First-principles data

With r²SCAN, we obtain for monoclinic Cu2SiS3 a cell volume (24 atoms) of 418.1 Å³. Calculations on the Sc-Ta-Zr compound ScTa3Zr2 in No. 189 with SevenNet-l3i5 (machine-learned potential) yield a cell volume of 124.6 Å³, a number of atoms in the cell of 6 and a volume per atom of 20.77 Å³. Calculations on AgAlTeSe in No. 6 with PET-MAD-S 1.6 (machine-learned potential) yield a cell volume (Z = 2) of 223.0 Å³. With MACE-MPA-0 (machine-learned potential), we obtain for AuAg8In2Sb (gold silver indium antimonide) in No. 38 a cell volume (Z = 2) of 469.8 Å³.